First-principles data

tetragonal AlNiSc₂ in P4/mmm
functional: r²SCAN
perceptual lightness L*: 74
a* (CIELAB colour): 1
b* value: -1
CIELAB chroma: 2

ScIrZnGa in F-43m
functional: r²SCAN
absorptive part of the interband relative permittivity at 3 eV: 10
absorptive part of the interband relative permittivity at 5 eV: 16

rhombohedral YOF, interstitial ruthenium atom
functional: r²SCAN with HSE06 band edges
number of unpaired spins in charge state +4: 0.00
number of unpaired spins in charge state +3: 1
number of unpaired spins in charge state +2: 0.00
number of unpaired spins in charge state +1: 1
number of unpaired spins in charge state 0: 2
number of unpaired spins in charge state -1: 1

monoclinic Bi₇SbS₁₂ in Pm
functional: M06-2X
theoretical bandgap: 4.27 eV

orthorhombic Rh₅MgSc₆ in Immm
functional: r²SCAN
PDOS(E_F) of scandium 3d orbitals per eV per atom of Sc: 0.41
PDOS(E_F) of rhodium 4d orbitals per eV per atom of Rh: 0.22

triclinic CoY₆I₁₀ in P-1
functional: r²SCAN+rVV10
electric field gradient V_zz at Co: 10.1 ×10²¹ V/m²
η_Q(Co): 0.04
absolute value of eQV_zz/h at the cobalt nucleus: 103 MHz
highest NQR transition frequency for Co: 22.0 MHz

chalcopyrite Ga₂AsP(110) surface in I-42d, Ga₂AsP-terminated, with Ga₂AsP beneath
functional: r²SCAN
energy of the lowest unoccupied surface state below the CBM: 0.41 eV
isotropic surface stress f (tensile positive): 0.6 N/m

BiFeO4 in Cmmm
functional: r²SCAN+U
electron effective mass along a: 0.22 m0
effective electron mass in the c direction: 0.29 m0
m_e*[010]: 0.52 m0